Crystal  Symmetry  Theory  Lowest optical phonon at the zone centre (negative if imaginary) [cm⁻¹]
Fr₂K₂OI₂  I4/mmm, tetragonal  PET-MAD-S 1.6 (machine-learned potential)  23.11